{"compound": "NiAs-type MnSb", "space_group": "P63/mmc", "method": "r2SCAN meta-GGA", "mean Mn on-site force constant [N/m]": 94, "mean Sb on-site force constant [N/m]": 97}
{"compound": "antifluorite K2PtCl6", "space_group": "#225", "system": "Sr replacing K, host decomposition products as atomic reservoirs", "method": "r²SCAN+rVV10 with HSE06 band edges", "remark": "further charges may be stable", "charge-state +1 formation energy (E_F at the VB maximum) [eV]": -1.42, "charge-state 0 formation energy (E_F at the VB maximum) [eV]": 0.73}
{"compound": "C12H10N2O", "space_group": "#7", "method": "HSE06 hybrid DFT", "theoretical band gap [eV]": 3.56}
{"compound": "CsKCdCl4", "space_group": "#11", "method": "r²SCAN+rVV10", "cesium 5p occupation number per atom": 6.0, "occupied Cs 5p band centre relative to the VBM [eV]": -6.06, "potassium 3p occupation number per atom": 6.0, "occupied K 3p band centre relative to the VBM [eV]": -11.35, "cadmium 4d occupation number per atom": 10, "occupied Cd 4d band centre relative to the VBM [eV]": -6.56}
{"compound": "Co3Fe4(PO4)6", "space_group": "#2", "method": "r²SCAN+U", "stiffness coefficient c45 [GPa]": 1.4, "stiffness coefficient c46 [GPa]": 1.4, "stiffness coefficient c56 [GPa]": 1.7}
{"compound": "ordered Cd0.75Zn0.25Se", "space_group": "#215", "method": "r²SCAN+rVV10", "largest longitudinal-mode acousto-optic figure of merit [10⁻¹⁵ s³/kg]": 13.16, "max. Brillouin FOM (n⁷p²/ρv) [10⁻⁹ m² s/kg]": 9.0, "mean refractive index change per unit pressure [10⁻³ per GPa]": -5.82, "max. stress optical coefficient (SOC) [per TPa]": 30.67}
{"compound": "Mg3ScN3", "space_group": "#166", "method": "r2SCAN meta-GGA", "theoretical density [g/cm^3]": 3.14, "E_hull (compound itself excluded from the hull) [meV/atom]": 93, "atomization energy per atom [eV per atom]": 4.55}
{"compound": "a-Hf0.67Ti0.33O2", "method": "r2SCAN meta-GGA", "remark": "a learned potential made the glass", "static relative permittivity": 22.255}
{"compound": "Ag2ScInO4", "space_group": "#164", "system": "vacant O site, Wyckoff position 2d (1/3, 2/3, 0.08)", "method": "r²SCAN with HSE06 band edges", "remark": "further charges may be stable", "E_ZPL (electron capture, initial charge +2) [eV]": 1.24, "lattice reorganization energy λ (e⁻ capture, initial q = +2) [eV]": 0.41, "mean phonon energy E_ph for capture of an electron by the +2 charge state [meV]": 44, "lower bound on the Huang–Rhys factor S for electron capture in charge state +2": 9.3, "classical barrier for electron capture by multiphonon emission at a center of charge +2 [eV]": 0.43, "PL band maximum ħω_max for radiative capture of a CBM electron in charge state +2 [eV]": 0.84}
{"compound": "Fr2KYCl6", "space_group": "#225", "method": "r²SCAN+rVV10", "avg. Bader charge (Fr) [e]": 0.90, "avg. Bader charge (K) [e]": 0.84, "avg. Bader charge (Y) [e]": 2.17, "avg. Bader charge (Cl) [e]": -0.80}
{"compound": "PtPdNi5", "space_group": "#44", "method": "EAM (force field)", "compression modulus [GPa]": 184}
{"compound": "Ca2P2S6", "space_group": "#14", "system": "Cl replacing S, 4e site at (0.08, 0.19, 0.93), most favorable growth conditions for the defect", "method": "r²SCAN with HSE06 band edges", "remark": "further charges may be stable", "charge-state +1 formation energy (E_F at the VB maximum) [eV]": -0.51, "charge-state 0 formation energy (E_F at the VB maximum) [eV]": 1.42, "charge-state -1 formation energy (E_F at the VB maximum) [eV]": 3.66}
{"compound": "C13H18O2", "space_group": "#2", "method": "r²SCAN+rVV10", "shear modulus μ [GPa]": 6.5, "Young's modulus [GPa]": 16.7, "Poisson's ratio (μ)": 0.28, "theoretical density [g/cm^3]": 1.33, "bulk modulus (K) [GPa]": 12.8, "universal elastic anisotropy index": 1.2}
{"compound": "LaMn7O12", "space_group": "#12", "method": "r²SCAN+U", "bare plasma frequency ω_pl [eV]": 2.02, "rms band velocity at the Fermi level [×10⁵ m/s]": 3.46, "resistivity–mean free path product (ρλ) [×10⁻¹⁶ Ω m²]": 45.7, "minimum plasma frequency [eV]": 1.72, "Drude plasma energy (maximum over directions) [eV]": 2.16, "resistivity scaling figure of merit ρλ for the best axis [×10⁻¹⁶ Ω m²]": 40.4}
{"compound": "CsHIF", "space_group": "#8", "method": "r²SCAN+rVV10", "mean Bader atomic volume of cesium [Å3]": 38.9, "mean Bader atomic volume of hydrogen [Å3]": 1.9, "mean Bader atomic volume of iodine [Å3]": 58.9, "mean Bader atomic volume of fluorine [Å3]": 18.9}
{"compound": "C13H8ClNO4", "space_group": "Cc", "method": "r²SCAN+rVV10", "absolute value of eQV_zz/h at the chlorine nucleus [MHz]": 69.6, "highest pure quadrupole resonance frequency of chlorine [MHz]": 34.9}
{"compound": "ordered Hf0.5Ti0.5B2", "space_group": "#191", "method": "r2SCAN meta-GGA", "stiffness coefficient c11 [GPa]": 646, "stiffness coefficient c12 [GPa]": 58.8, "stiffness coefficient c13 [GPa]": 115, "stiffness coefficient c33 [GPa]": 460, "stiffness coefficient c44 [GPa]": 266}
{"compound": "6H-perovskite Ba3ZnSb2O9", "system": "electron carriers", "method": "HSE06 with spin–orbit coupling", "Seebeck coefficient S at room temperature and doping concentration 1e+18 cm⁻³ [uV/K]": -347, "Seebeck coefficient S at room temperature and doping concentration 1e+19 cm⁻³ [uV/K]": -162, "Seebeck coefficient S at room temperature and doping concentration 1e+20 cm⁻³ [uV/K]": -50}
{"compound": "SrGa2S4", "space_group": "#97", "system": "300 K", "method": "r2SCAN meta-GGA", "force from third-order IFCs as % of that from second-order IFCs at classical thermal displacements": 18, "four-phonon scattering as a percentage of all scattering of heat-carrying phonons": 10, "percentage contribution of tunneling to thermal conductivity": 4}
{"compound": "PrAu3Al7", "space_group": "#167", "method": "r2SCAN meta-GGA", "relative increase in electrical resistivity with temperature at room temperature [% per K]": 0.38, "volume resistivity at 77 K [μΩ-cm]": 2.3, "300 K resistivity of a 8 nm line along the most conductive of the three axes [μΩ-cm]": 34, "current-weighted electron mean free path at room temperature [nm]": 17, "τ_Drude (300 K) [fs]": 22, "κ_e (Wiedemann–Franz, 300 K) [W/mK]": 44}
{"compound": "Cs2TlVSe4", "space_group": "#121", "system": "under uniaxial strain of -0.75% in the [110] direction", "method": "DFT (PBEsol)", "strain energy per atom [meV/atom]": 0.007, "uniaxial normal stress (compression negative) [GPa]": -0.009}
{"compound": "ScZrZnCd", "space_group": "#139", "system": "cell parameters taken from YZrZnCd", "method": "HSE06 hybrid DFT", "theoretical band gap [eV]": 0.00}
{"compound": "RbRuHCl6", "space_group": "#2", "system": "99Ru Mössbauer parameters", "method": "r²SCAN+rVV10", "ruthenium isomer shift referenced to metallic ruthenium [mm/s]": -0.39, "electric quadrupole interaction parameter eQV_zz for ruthenium [mm/s]": 1.19, "electric field gradient V_zz at Ru [×10²¹ V/m²]": 15.4, "EFG asymmetry parameter η at the Ru site": 0.81}
{"compound": "Ti4CuAl", "space_group": "#123", "system": "under biaxial strain of +1.5% in the (110) plane, other dimensions fixed", "method": "r2SCAN meta-GGA", "electronic density of states near the Fermi level (within about 0.2 eV) [states/eV per atom]": 0.839, "strain energy per atom [meV/atom]": 5.711, "avg. in-plane stress (+ = tension) [GPa]": 3.950}
{"compound": "SrRhPdSnSb", "space_group": "#129", "system": "121Sb Mössbauer parameters", "method": "r2SCAN meta-GGA", "δ_IS (Sb, rel. to InSb) [mm/s]": 1.38, "electric quadrupole interaction parameter eQV_zz for antimony [mm/s]": -0.27, "electric field gradient V_zz at Sb [×10²¹ V/m²]": 0.62, "EFG asymmetry parameter η at the Sb site": 0.00}
{"compound": "Fd-3m MgSc2S4(110) on P-3m1 Mg3Nb6O11(11-20)", "method": "r²SCAN+rVV10", "W_sep [J/m²]": 1.82, "closest atomic contact across the interface [angstrom]": 1.97, "interfacial dipole energy [eV]": 0.03}
{"compound": "Cu2Al2TeSe3", "space_group": "#5", "method": "r2SCAN meta-GGA", "m_e* [m_e]": 0.18}
{"compound": "Fe4Ni3", "space_group": "#139", "method": "r2SCAN meta-GGA", "iron 3d occupation number per atom": 6.7, "occupied Fe 3d band centre relative to E_F [eV]": -3.17, "nickel 3d occupation number per atom": 8.8, "occupied Ni 3d band centre relative to E_F [eV]": -2.47}
{"compound": "Ba4NiOs2O12", "space_group": "#166", "method": "r²SCAN+U", "nearest-neighbour bond length d(Os–O) [angstrom]": 1.84, "nearest-neighbour bond length d(Ni–O) [angstrom]": 2.10, "nearest-neighbour bond length d(Ba–O) [angstrom]": 2.81}
{"compound": "Y2MgRh3", "space_group": "P-3m1", "method": "r2SCAN meta-GGA", "volume [Å3/atom]": 18.3}
{"compound": "C8H6Cl4CuN4", "space_group": "#14", "method": "r²SCAN+rVV10", "electron effective mass along b [m_e]": 3.8}
{"compound": "CaAuBi", "space_group": "F-43m", "method": "r²SCAN+rVV10", "compression modulus [GPa]": 61}